First-principles data

## triclinic CaNbO4 [P-1, triclinic]
r²SCAN results
volume of the unit cell: 169.3 Å³
number of atoms in the cell: 12

## triclinic Zn2P2S6 [P-1, triclinic]
HSE results
volume of the unit cell (10 atoms): 240.7 Å³

## orthorhombic BaNi2Al3 [Cmcm, orthorhombic]
r²SCAN results
volume of the unit cell: 432.0 Å³
number of atoms in the cell: 24
volume per atom: 18.00 Å³